Simulation summary

With r2SCAN, we obtain for Y4C2SBrCl in P6_3mc, #186 a net spin moment of 0.00 μB per atom.
Calculations on Au2NiLa in Cmcm, #63 with r2SCAN yield a g(EF) of 0.51 per eV per atom.